DFT results

crystal  symmetry  system  method  result
Rb2PbCd2Se4  C2/m  +3% uniaxial strain along [010], other dimensions held  r²SCAN  lowest zone-center optical phonon frequency (negative if imaginary) 21.76 1/cm; average ε$_∞$ 5.592; long-wavelength refractive index n$_∞$ averaged over polarisation directions 2.365
InAsTe  Pnma  -  r2SCAN+rVV10  incompressibility 23 GPa